Calculated properties

Ni9AlSn2 (space group P4/mmm) by GGA-PBEsol → E_form -0.30 eV per atom